* AlTi3S6 [P-1]: DFT-r2SCAN formation energy from the elements -1.48 eV/atom